| formula | space group | case | method | remark | result |
|---|---|---|---|---|---|
| amorphous Ge38Ga30Te32 | - | - | r²SCAN+rVV10 | a learned potential made the glass; this method failed its lab check; its conductivities tend to be low | Allen–Feldman (AF) thermal conductivity at T = 300 K 0.225 W m⁻¹ K⁻¹; thermal diffusivity α at 300 K 0.156 mm²/s |
| O6P2Sn | Cc, #9 | - | DFT-r2SCAN | - | P–O nearest-neighbor distance 1.48 angstrom; Sn–O nearest-neighbor distance 2.15 angstrom |
| amorphous 91.3HfO2-8.7Nb2O5 (mol%) | - | - | r²SCAN+rVV10 | a learned potential made the glass | high-frequency dielectric constant 4.54; εs 21.4 |
| C2GePTi4 | P-6m2, #187 | - | LAK | - | calculated band gap 0.00 eV |
| Ta2PdSb3 | P-4m2 | - | DFT-PBEsol | - | single-crystal elastic constant C33 247.8 GPa; single-crystal elastic constant C44 59.34 GPa; Poisson's ratio from the Hill-averaged bulk and shear moduli 0.313; longitudinal sound velocity vl (polycrystalline) 4.447 km/s; shear sound speed (polycrystalline) 2.319 km/s; Debye temperature ΘD from the average sound velocity 285.1 K |
| LaAuO3 | Pbcm | (110) surface, ending in 2 O over La | DFT-r2SCAN | - | surface formation energy 0.97 J/m2 |
| AgCl6Cs2Sn | I4/mmm, #139 | - | r²SCAN+rVV10 | - | D(EF) with spin-orbit interaction 0.13 per eV per atom |
| KS4SiTb | P2_1, #4 | - | DFT-HSE06 | 4f levels left out | calculated band gap 3.78 eV |
| Al4NiSc | Cmcm, #63 | - | DFT-r2SCAN | - | 3d orbital population per Sc atom (occupied states) 1.9; mean energy of the filled scandium 3d states measured from the Fermi level -2.05 eV; 3d orbital population per Ni atom (occupied states) 8.9; mean energy of the filled nickel 3d states measured from the Fermi level -2.68 eV; 3p orbital population per Al atom (occupied states) 2.3; mean energy of the filled aluminum 3p states measured from the Fermi level -3.73 eV |
| PdS2V | Ibam, #72 | - | r²SCAN+rVV10 | - | V–S nearest-neighbor distance 2.24 angstrom; Pd–S nearest-neighbor distance 2.48 angstrom |
| Al3ClGe3Li4O12 sodalite | - | - | DFT-r2SCAN | - | Frohlich constant for electrons 2.22; polaron binding energy E_pol (electron) 158 meV; conduction-band polaron mass 0.79 m₀; hole Fröhlich coupling constant 14.5; mean longitudinal optical phonon energy 69 meV |
| tantalum diantimonide (20-1) (C2/m)/boron nitride (0001) (P6_3/mmc) | - | - | r²SCAN+rVV10 | - | shortest nearest-neighbour distance across the interface 3.64 angstrom; interface dipole 0.39 eV |